## CHCl$_{3}$ [Pnma]
r2SCAN+D4 results
volumetric mass density: 1.97 g cm⁻³
energy relative to competing phases: 59 meV atom⁻¹

## Lu$_{5}$As$_{3}$P [P4/nmm]
r2SCAN results
volumetric mass density: 9.30 g cm⁻³
energy relative to competing phases: 65 meV atom⁻¹
atomization energy per atom: 5.20 eV/atom
total DOS at the Fermi energy: 0.24 per eV per atom

## NbMoB4 [Immm]
r2SCAN results
volumetric mass density: 7.16 g cm⁻³
atomization energy per atom: 6.65 eV/atom
total DOS at the Fermi energy: 0.39 per eV per atom

## SbCH3Cl2 [P21/m]
r2SCAN+D4 results
volumetric mass density: 2.73 g cm⁻³

## KHg2TlAs2 [P21/m]
r2SCAN+rVV10 results
volumetric mass density: 8.62 g cm⁻³
atomization energy per atom: 2.01 eV/atom
total DOS at the Fermi energy: 0.016 per eV per atom

## RuRe$_{3}$V$_{3}$Si [R3m]
r2SCAN results
volumetric mass density: 12.98 g cm⁻³
energy relative to competing phases: 14 meV atom⁻¹
atomization energy per atom: 6.43 eV/atom
total DOS at the Fermi energy: 0.30 per eV per atom

## Yb$_{2}$EuNa$_{2}$ [P$\bar{3}$m1]
r2SCAN+rVV10 results
volumetric mass density: 4.86 g cm⁻³
energy relative to competing phases: 86 meV atom⁻¹
atomization energy per atom: 1.76 eV/atom
total DOS at the Fermi energy: 1.05 per eV per atom

## YZn3 [Pnma]
r2SCAN results
volumetric mass density: 6.55 g cm⁻³
energy relative to competing phases: -4 meV atom⁻¹
atomization energy per atom: 2.54 eV/atom
total DOS at the Fermi energy: 0.42 per eV per atom

## A15 GaMo$_{3}$ [Pm$\bar{3}$n]
PBEsol results
volumetric mass density: 10.00 g cm⁻³
average nearest-neighbor distance: 2.530 Å
a: 4.915 Å
average distance from the Ga site to its 12 nearest neighbors: 2.747 Å
experiment: a = 4.943 Å (β-W type)

## Ga$_{2}$CdS$_{4}$ [P$\bar{3}$m1]
r2SCAN+rVV10 results
volumetric mass density: 4.18 g cm⁻³
atomization energy per atom: 3.58 eV/atom
experiment: Ga2CdS4 (defect chalcopyrite, I-4): density = 4.03 g/cm³

## ReZrSr$_{2}$O$_{6}$ [C2/m]
r2SCAN results
volumetric mass density: 6.87 g cm⁻³
atomization energy per atom: 6.34 eV/atom

## Rh$_{7}$Fe$_{9}$ [Pm$\bar{3}$m]
r2SCAN results
volumetric mass density: 9.59 g cm⁻³
energy relative to competing phases: -2 meV atom⁻¹
atomization energy per atom: 5.23 eV/atom
total DOS at the Fermi energy: 0.61 per eV per atom